## WMo5 in C2/m
DFT (r2SCAN) results
average Bader charge of W: -0.19 e
average Bader charge of Mo: 0.04 e

## ordered Mo3Ge0.5Si0.5 in Pm-3
DFT (r2SCAN) results
average Bader charge of Mo: 0.21 e
average Bader charge of Ge: -0.65 e
average Bader charge of Si: -0.61 e

## Th3PN3 in R-3
DFT (r2SCAN) results
average Bader charge of Th: 2.33 e
average Bader charge of P: -1.72 e
average Bader charge of N: -1.76 e

## RhGe13Si17P in P1
DFT (r2SCAN) results
average Bader charge of Rh: -0.90 e
average Bader charge of Ge: -0.15 e
average Bader charge of Si: 0.22 e
average Bader charge of P: -0.86 e

## Pt2As2O7 in Fd-3m
DFT (r2SCAN) results
average Bader charge of Pt: 1.68 e
average Bader charge of As: 1.66 e
average Bader charge of O: -0.96 e

## KLaUS4 in Imma
r²SCAN+rVV10 results
average Bader charge of K: 0.83 e
average Bader charge of La: 1.94 e
average Bader charge of U: 2.15 e
average Bader charge of S: -1.23 e

## Ba8Ni2Ag in C2/m
DFT (r2SCAN) results
average Bader charge of Ba: 0.62 e
average Bader charge of Ni: -1.62 e
average Bader charge of Ag: -1.68 e

## Ca3MgZn8 in R3m
DFT (r2SCAN) results
average Bader charge of Ca: 1.29 e
average Bader charge of Mg: 1.43 e
average Bader charge of Zn: -0.66 e

## Cs2AgHgBr5 in Cmc21
r²SCAN+rVV10 results
average Bader charge of Cs: 0.84 e
average Bader charge of Ag: 0.46 e
average Bader charge of Hg: 0.77 e
average Bader charge of Br: -0.58 e

## Ca3O2(SO4) in Cmc21
DFT (r2SCAN) results
average Bader charge of Ca: 1.57 e
average Bader charge of S: 4.06 e
average Bader charge of O: -1.46 e

## Ni4Pd5Ag in P4/mmm
DFT (r2SCAN) results
average Bader charge of Ni: 0.29 e
average Bader charge of Pd: -0.25 e
average Bader charge of Ag: 0.10 e

## YAgGa3 in I-4m2
DFT (r2SCAN) results
average Bader charge of Y: 1.67 e
average Bader charge of Ag: -0.58 e
average Bader charge of Ga: -0.36 e